DFT results

Formula & Symmetry & Theory & Result \\
\hline
orthorhombic AlGaTl$_{3}$Sb$_{5}$ & Imm2 & GGA-PBEsol & cell volume V (Z = 2) 667.9 Å³ \\
monoclinic SnZnCu$_{2}$TeSe$_{3}$ & Cm & r²SCAN & unit cell volume (16 atoms) 390.9 Å³ \\
trigonal SnTiScC & P-3m1 & r²SCAN & unit cell volume 131.8 Å³; number of atoms in the cell 8 \\
cubic FeNiF$_{6}$ & Fm-3m & r²SCAN+U & volume of the conventional unit cell (Z = 4) 434.9 Å³; volume per atom 13.59 Å³ \\